First-principles data

Q: What does PBE+D3(BJ) give for LiH₂N (Pccn)?
A: The cell volume (Z = 4) is 113.5 Å³.

Task: estimate the r2SCAN+rVV10 result for Rb₂PdS₆ (Pccm).
Answer: cell volume 474.7 Å³, number of formula units Z 2 and volume per atom 26.37 Å³

Task: estimate the GGA-PBE result for GeSiO4 (P21).
Answer: cell volume 185.7 Å³ and number of formula units Z 2

Task: estimate the rev-vdW-DF2 result for HgGa₂Te₂ (R-3m).
Answer: cell volume (hexagonal axes, Z = 3) 489.5 Å³ and volume per atom 32.63 Å³

Task: estimate the r²SCAN result for Cu₄SSe (Amm2).
Answer: cell volume (12 atoms) 204.5 Å³ and volume per atom 17.04 Å³

Task: estimate the rev-vdW-DF2 result for Bi3Te2Se (P-3m1).
Answer: cell volume (12 atoms) 399.2 Å³

Task: estimate the GGA-PBE result for Sr2SnS4 (Ama2).
Answer: cell volume 776.7 Å³ and number of formula units Z 4

Q: What does GGA-PBEsol give for RbBi₂NbSe₆ (C2/m)?
A: The cell volume is 1186 Å³ and the number of formula units Z is 4.

Q: What does r²SCAN give for MnNiGa (I4mm)?
A: The cell volume is 78.30 Å³ and the number of atoms in the cell is 6.

Q: What does r²SCAN give for SrCoAuP (P4/nmm)?
A: The cell volume (8 atoms) is 158.2 Å³.

Q: What does PET-OMAD-S (machine-learned potential) give for W (Im-3m)?
A: The cell volume is 31.41 Å³, the number of atoms in the cell is 2 and the volume per atom is 15.71 Å³.

Task: estimate the r2SCAN+rVV10 result for CdAl₂S₄ (I-42m).
Answer: cell volume (Z = 2) 308.4 Å³ and volume per atom 22.03 Å³